Ta3Nb4Pd (space group Pmmm) by DFT-r2SCAN → elastic constant C44 60.5 GPa, elastic constant C55 54.4 GPa, elastic constant C66 48.5 GPa
LaBiO₄ (space group No. 14) by DFT-r2SCAN → elastic constant C11 185 GPa, elastic constant C12 84.6 GPa, elastic constant C13 73.8 GPa, elastic constant C22 224 GPa, elastic constant C23 95.4 GPa, elastic constant C33 226 GPa
AuIrS2 (space group R-3m) by DFT-r2SCAN → elastic constant C11 180 GPa, elastic constant C12 72.9 GPa, elastic constant C13 97.1 GPa, elastic constant C33 336 GPa, elastic constant C44 20.7 GPa, elastic constant C14 -3.1 GPa
CaFe₃Al₉ (space group No. 12) by DFT-r2SCAN → elastic constant C46 -5.8 GPa
Ag2MgMn2O6 (space group R-3) by r²SCAN+U (remark: elastically unstable) → elastic constant C15 -9.2 GPa
C₁₇H₁₄N₂O (space group No. 2) by r²SCAN+rVV10 → elastic constant C11 18.8 GPa, elastic constant C12 9.8 GPa, elastic constant C13 11.2 GPa, elastic constant C22 18.0 GPa, elastic constant C23 10.8 GPa, elastic constant C33 14.1 GPa
C₈H₂₂MnSi₂ (space group No. 2) by r²SCAN+rVV10 → elastic constant C11 33.3 GPa, elastic constant C12 4.7 GPa, elastic constant C13 5.3 GPa, elastic constant C22 17.2 GPa, elastic constant C23 7.4 GPa, elastic constant C33 21.5 GPa
MgPd₂In₄ (space group No. 166) by DFT-r2SCAN → elastic constant C11 91.3 GPa, elastic constant C12 55.1 GPa, elastic constant C13 46.5 GPa, elastic constant C33 98.2 GPa, elastic constant C44 19.9 GPa, elastic constant C14 -6.1 GPa
Na₃PtH₄ (space group No. 63) by DFT-r2SCAN → elastic constant C44 10.3 GPa, elastic constant C55 9.7 GPa, elastic constant C66 16.7 GPa
ordered AuInSe₁.₅S₀.₅ (space group No. 5) by r²SCAN+rVV10 → elastic constant C11 37.3 GPa, elastic constant C12 29.0 GPa, elastic constant C13 16.3 GPa, elastic constant C22 51.8 GPa, elastic constant C23 27.0 GPa, elastic constant C33 57.5 GPa
C₈H₁₄O₈ (space group No. 2) by r²SCAN+rVV10 → elastic constant C24 -0.6 GPa, elastic constant C25 3.0 GPa, elastic constant C26 -6.9 GPa, elastic constant C34 -0.9 GPa, elastic constant C35 0.8 GPa, elastic constant C36 -0.8 GPa
ordered Rb₁.₅K₀.₅AuAs (space group No. 6) by r²SCAN+rVV10 → elastic constant C44 14.8 GPa, elastic constant C55 15.5 GPa, elastic constant C66 9.7 GPa, elastic constant C15 -4.4 GPa, elastic constant C25 7.7 GPa, elastic constant C35 4.1 GPa
LaAg₅Se₄ (space group No. 71) by DFT-r2SCAN (remark: elastically unstable) → elastic constant C11 91.4 GPa, elastic constant C12 54.0 GPa, elastic constant C13 37.5 GPa, elastic constant C22 89.7 GPa, elastic constant C23 39.7 GPa, elastic constant C33 74.9 GPa
AlRuO₄ (space group No. 14) by DFT-r2SCAN → elastic constant C46 -34.3 GPa
Ni₅O₆ (space group No. 12) by r²SCAN+U → elastic constant C46 10.5 GPa
Ti8InSb2 (space group C2/m) by DFT-r2SCAN → elastic constant C44 84.8 GPa, elastic constant C55 39.2 GPa, elastic constant C66 84.7 GPa, elastic constant C15 -2.9 GPa, elastic constant C25 13.0 GPa, elastic constant C35 4.6 GPa
NbWSeS3 (space group Pm) by r²SCAN+rVV10 → elastic constant C11 208 GPa, elastic constant C12 55.5 GPa, elastic constant C13 9.2 GPa, elastic constant C22 212 GPa, elastic constant C23 8.4 GPa, elastic constant C33 51.7 GPa
C₁₃H₈BrNOS (space group No. 4) by r²SCAN+rVV10 → elastic constant C11 23.0 GPa, elastic constant C12 7.3 GPa, elastic constant C13 10.7 GPa, elastic constant C22 14.0 GPa, elastic constant C23 7.6 GPa, elastic constant C33 15.9 GPa
SrCu₄Ag (space group No. 65) by DFT-r2SCAN → elastic constant C11 133 GPa, elastic constant C12 57.0 GPa, elastic constant C13 80.5 GPa, elastic constant C22 128 GPa, elastic constant C23 50.7 GPa, elastic constant C33 155 GPa
ZrSe3 (space group P21/m) by r²SCAN+rVV10 → elastic constant C44 18.3 GPa, elastic constant C55 8.7 GPa, elastic constant C66 26.5 GPa, elastic constant C15 -0.2 GPa, elastic constant C25 0.3 GPa, elastic constant C35 1.1 GPa
MgGa2TeSe3 (space group P1) by r²SCAN+rVV10 → elastic constant C24 -4.6 GPa, elastic constant C25 -1.5 GPa, elastic constant C26 0.9 GPa, elastic constant C34 -3.0 GPa, elastic constant C35 -3.7 GPa, elastic constant C36 0.2 GPa
Y₇Ni₂Se₂ (space group No. 44) by DFT-r2SCAN → elastic constant C44 24.8 GPa, elastic constant C55 37.1 GPa, elastic constant C66 42.1 GPa
V₆CoNi (space group No. 200) by DFT-r2SCAN → elastic constant C11 416 GPa, elastic constant C12 125 GPa, elastic constant C44 90.8 GPa
C15H17N3O (space group P-1) by r²SCAN+rVV10 → elastic constant C11 19.3 GPa, elastic constant C12 9.7 GPa, elastic constant C13 12.4 GPa, elastic constant C22 19.1 GPa, elastic constant C23 10.2 GPa, elastic constant C33 17.3 GPa
Sr4CuFe3O12 (space group Im-3m) by r²SCAN+U → elastic constant C11 247 GPa, elastic constant C12 99.2 GPa, elastic constant C44 101 GPa
La₈GaSb₅ (space group No. 82) by r²SCAN+rVV10 → elastic constant C11 107 GPa, elastic constant C12 35.8 GPa, elastic constant C13 30.6 GPa, elastic constant C33 99.3 GPa, elastic constant C44 22.5 GPa, elastic constant C66 24.2 GPa
C6H5Cl3Se (space group P-1) by r²SCAN+rVV10 → elastic constant C11 25.7 GPa, elastic constant C12 11.3 GPa, elastic constant C13 3.8 GPa, elastic constant C22 19.9 GPa, elastic constant C23 9.3 GPa, elastic constant C33 22.7 GPa
Ti₄InC₂Bi (space group No. 187) by DFT-r2SCAN → elastic constant C11 261 GPa, elastic constant C12 97.7 GPa, elastic constant C13 57.1 GPa, elastic constant C33 231 GPa, elastic constant C44 75.3 GPa
Er₆IrI₁₀ (space group No. 2) by r²SCAN+rVV10 → elastic constant C11 48.6 GPa, elastic constant C12 10.4 GPa, elastic constant C13 11.0 GPa, elastic constant C22 48.3 GPa, elastic constant C23 12.9 GPa, elastic constant C33 44.0 GPa
Ag3Zn5 (space group Cmmm) by DFT-r2SCAN → elastic constant C44 48.8 GPa, elastic constant C55 55.0 GPa, elastic constant C66 54.7 GPa
La2PdZn5 (space group Cmcm) by DFT-r2SCAN → elastic constant C11 132 GPa, elastic constant C12 43.7 GPa, elastic constant C13 55.8 GPa, elastic constant C22 109 GPa, elastic constant C23 54.4 GPa, elastic constant C33 121 GPa
Al₂Te₅ (space group No. 87) by r²SCAN+rVV10 → elastic constant C11 48.4 GPa, elastic constant C12 0.9 GPa, elastic constant C13 11.9 GPa, elastic constant C33 71.9 GPa, elastic constant C44 19.8 GPa, elastic constant C66 18.2 GPa